Computed values

With DFT-r2SCAN, we obtain for a (010)-oriented surface of orthorhombic Ba2VN3 in Cmce (Ba-terminated, with N beneath) a surface energy of 0.50 J/m². Calculations on rhombohedral HgZn4STe4 in R3m (+1% strain along the [1-100] axis, no transverse cell relaxation) with DFT-PBEsol yield an energy relative to the unstrained cell of 0.633 meV/atom and a uniaxial stress, positive in tension of 0.755 GPa. With DFT-PBEsol, we obtain for orthorhombic Ni2C in Pnnm a volume of 9.2 Å³ per atom. Calculations on HfCuAl in P-62m with DFT-r2SCAN yield a quadrupole coupling size (Al) of 2.97 MHz and a highest NQR line (Al) of 0.887 MHz. With DFT-PBEsol, we obtain for a (100)-oriented surface of tetragonal Ta2Nb in I4/mmm (thickness t = 11.5 Å) a density of states within about 0.2 eV of the Fermi level of 1.167 states/eV per atom. With SevenNet-l3i5 (machine-learned potential), we obtain for tetragonal Ti2AgH2 in I4/mmm (cell parameters taken from Ti2FeH2) a lowest optical phonon at the zone centre (negative if imaginary) of 157.6 cm⁻¹. Calculations on the (111) surface of NbIr3 in Pm-3m (ending in NbIr3 over NbIr3) with DFT-r2SCAN yield a surface energy of 2.81 J/m². With DFT-r2SCAN, we obtain for the Sn 3d core level of BaCaSn in Pnma (reference: white tin, in space group 141) a binding energy from the valence band top of 483.66 eV, a binding energy shift of -1.24 eV, an initial state part of the shift of -1.59 eV and a screening part of the shift of 0.35 eV. Calculations on rhombohedral Rb3CrCl6 in R-3c (300 K) with r2SCAN+U+rVV10 yield a lattice thermal conductivity (a) of 0.83 W/(m K), a lattice thermal conductivity (b) of 0.83 W/(m K) and a lattice thermal conductivity (c) of 0.54 W/(m K). With DFT-r2SCAN, we obtain for a (011)-oriented surface of orthorhombic La4Au3Ge in Pmm2 (terminated by a half-occupied layer of Au, with La, La and Ge beneath and, on the other side, terminated by a half-occupied layer of Au, with Au, La, La and Au beneath) a mean surface energy of 1.07 J/m² and a mean tensile surface stress averaged over directions of 0.4 N/m. Calculations on rhombohedral HgZnSeS in R3m with HSE06 with spin–orbit coupling yield a undoped conductivity over relaxation time (900 K) of 0.0035 ×10¹⁸ per Ω m s. Calculations on tetragonal MnCo2Mg3 in P4/mmm with DFT-HSE06 (remark: doubtful: the run may have ended in a false, metastable or unconverged electronic or spin state) yield an elastic constant C11 of -191.0 GPa, an elastic constant C12 of -48.94 GPa and an elastic constant C13 of 65.57 GPa.